Computed values

compound  symmetry  method  lowest optical phonon at the zone centre (negative if imaginary) [cm⁻¹]  mean linear thermal expansion coefficient at 300 K [10⁻⁶/K]  mean Grüneisen parameter at 300 K  heat capacity at constant pressure at 300 K [J/(mol K)]  entropy at 298.15 K [J/(mol K)]
Mg2AgInS4  #8  PET-OMAD-S (machine-learned potential)  33.09  0.962  0.095  180.80  261.76